We ran r2SCAN+rVV10 on KSnF3 in P-1 and found that its total magnetic moment is 0.00 μB/formula unit.
When Mn4Co8SnPb3 in Pm-3m is calculated with r2SCAN+rVV10 (remark: another spin order may be lower), the total magnetic moment is 21.47 μB/formula unit.
When tetragonal FeGeOS in P4/nmm, no. 129 is calculated with r2SCAN+rVV10 (remark: another spin order may be lower), the total magnetic moment is 3.93 μB/formula unit.
We ran DFT (r2SCAN) on SrRu2Zn2B in P4/mmm and found that its total magnetic moment is 0.57 μB/formula unit.